First-principles data

Within DFT (r2SCAN), CaCeCu2Ge2 in P-3m1 is found to have a calculated Eg of 0.00 eV.

Within vdW-DF-cx, a (001) film of NbV6Mo2 (slab thickness of about 9 Å, indexed in the ordered cell, V atoms nearest the surface replaced with Cr) is found to have a density of states within about 0.2 eV of the Fermi energy of 1.185 states/eV per atom.

Within DFT (r2SCAN), Au3InGaSb in P21/m is found to have a volume-normalised absorption cross-section of a small spherical particle in water over 400–700 nm of 10 μm²/μm³ and a volume-normalised absorption cross-section of a small spherical particle in water over 700–1350 nm of 2.1 μm²/μm³.

Within DFT (r2SCAN), the (11-20) surface of Mn2Co4GaSi in R-3m (outermost layer Mn2Co4GaSi, subsurface Mn2Co4GaSi) is found to have a sphere-integrated magnetisation of the outermost cobalt atoms of 1.44 μ_B and a sphere-integrated magnetisation of the outermost manganese atoms of 3.53 μ_B.

The 119Sn Mössbauer spectrum of CaSnS3 in P2_1/c was studied in r²SCAN+rVV10, where its δIS (Sn, rel. to CaSnO3 or SnO2) equals 1.33 mm/s, its quadrupole splitting ΔEQ of Sn equals 0.96 mm/s, its principal component of the electric field gradient at the tin site equals -11.3 ×10²¹ V/m² and its ηQ(Sn) equals 0.37.

Cu5Zn3 in P4/mmm was studied in DFT (r2SCAN), where its Cu 3d orbital occupancy per atom equals 9.8, its centroid of the occupied Cu 3d PDOS (EF = 0) equals -3.26 eV, its Zn 3d orbital occupancy per atom equals 10 and its centroid of the occupied Zn 3d PDOS (EF = 0) equals -7.72 eV.

CaPt3O6 in Cmmm was studied in DFT (r2SCAN), where its O a-axis RMS displacement at 298 K equals 0.065 angstrom, its rms displacement of O along the b axis at 298 K equals 0.066 angstrom and its 298 K rms displacement ⟨u_c²⟩^(1/2) of oxygen atoms equals 0.072 angstrom.

HfNiRh4Zn2 in P4/mmm was studied in DFT (r2SCAN), where its formation energy equals -0.56 eV per atom.

Pd2Ga/InGaAs2(001) was studied in DFT (r2SCAN), where its γ_int equals 0.83 J m⁻².

Within HSE06+SOC, holes in double half-Heusler Ti2Ni2InSb is found to have a Seebeck coefficient α for a doping density of 1e+18/cm³ at 300 K of 680 μV/K, a Seebeck coefficient α for a doping density of 1e+19/cm³ at 300 K of 482 μV/K, a Seebeck coefficient α for a doping density of 1e+20/cm³ at 300 K of 284 μV/K and a Seebeck coefficient α for a doping density of 1e+21/cm³ at 300 K of 100 μV/K.

C10H18CuN6S2 in P-1 was studied in r²SCAN+rVV10, where its principal component of the electric field gradient at the copper site equals -1.97 ×10²¹ V/m², its ηQ(Cu) equals 0.26, its magnitude of CQ(Cu) equals 10.5 MHz and its highest ν_NQR(Cu) equals 5.29 MHz.

Within DFT (r2SCAN), La15Ge9O in P6_3mc is found to have an elongation of the Wulff shape of 1, a particle flatness (Wulff model) of 1.15, a Wulff area ratio A_{hkl}/A_total for the dominant form of 28 %, a Wulff-shape surface energy Σγ_hkl A_hkl/ΣA_hkl of 0.89 J m⁻², a ΔEf (5 nm particle) of -0.834 eV per atom and a sphericity Ψ of the equilibrium particle shape of 0.97.

Within r²SCAN+rVV10, Ge4Te9 in Pca2_1 is found to have a second-order elastic constant C44 of 6.1 GPa, a second-order elastic constant C55 of 5.8 GPa and a second-order elastic constant C66 of 12.0 GPa.

Within DFT (r2SCAN), Ca2Au5Zn5 in Pmmm is found to have a formation energy of -0.49 eV per atom.

C23H45N3O3 in P1 was studied in r²SCAN+rVV10, where its nearest-neighbour H–N distance equals 1.02 angstrom, its nearest-neighbour C–H distance equals 1.09 angstrom and its nearest-neighbour C–O distance equals 1.24 angstrom.

Tl2WBr6 in Fm-3m (ε_biax = -3% in the (111) plane) was studied in DFT-PBEsol, where its density of states within about 0.2 eV of the Fermi energy equals 0.929 states/eV per atom, its E_strain equals 8.015 meV/atom and its avg. in-plane stress (+ = tension) equals -1.663 GPa.

Rb2CaTeO4F2 in I4/mmm was studied in DFT (r2SCAN), where its formation energy equals -2.28 eV per atom.

Cu2InAlS4 in I-4 was studied in DFT (r2SCAN), where its largest thickness-shear coupling k² equals 1.5 %, its largest effective transverse piezoelectric coefficient of a clamped film equals 0.26 C m⁻² and its largest piezoelectric energy harvesting (PEH) figure of merit equals 0.8 GPa.

Within r²SCAN+rVV10 with HSE06 band edges, the F_Se defect in CuHgSeBr in Pmma (in equilibrium with the host's decomposition products) is found to have a formation energy with the Fermi level at midgap of 1.13 eV.

The F_O defect in Sr2ZnWO6 in P2_1/c (on the 4e position, fractional coordinates 0.31, 0.24, 0.03) was studied in r²SCAN with HSE06 band edges (remark: further charges may be stable; The perfect crystal gains by a distortion that a defect or a carrier set off in another calculation, so it is probably unstable at 0 K, and these numbers are for the undistorted form), where its (0/+) thermodynamic transition level above the valence band edge equals 3.60 eV and its (0/+) thermodynamic transition level below the conduction band edge equals 0.98 eV.

Within DFT (r2SCAN), Ba4SrInGa5 in P-6m2 is found to have a volume-normalised absorption cross-section of a small spherical particle in water over 400–700 nm of 16 μm²/μm³ and a volume-normalised absorption cross-section of a small spherical particle in water over 700–1350 nm of 5.9 μm²/μm³.

Ag5Au6Ge in Immm was studied in DFT (r2SCAN), where its DOS at the Fermi level equals 0.30 per eV per atom.

Zr6CN2 in P-31m was studied in DFT (r2SCAN), where its ηQ(N) equals 0.00, its magnitude of CQ(N) equals 0.067 MHz and its highest ν_NQR(N) equals 0.051 MHz.

The (110) surface of Mg2TaN3 in Cmc2_1 (outermost layer N, subsurface MgTaN, from the bulk band edges) was studied in hybrid DFT (HSE06), where its E_vac − E_CBM equals 0.71 eV.